Calculated properties

Crystal, Symmetry, Functional, Result
tetragonal AgZnSbO4, "I-4, tetragonal", HSE06, volume of the conventional unit cell (14 atoms) 237.6 Å³
monoclinic K2InAlSn4, "Cc, monoclinic", r2SCAN+rVV10, volume of the conventional unit cell 973.1 Å³; number of atoms in the cell 32
tetragonal TiTaW2Mo4, "P4/mmm, tetragonal", LDA, volume of the conventional unit cell 122.6 Å³; number of atoms in the cell 8; volume per atom 15.33 Å³
tetragonal NbAg3Zn2, "P4/mmm, tetragonal", BEEF-vdW, volume of the conventional unit cell 102.7 Å³; number of atoms in the cell 6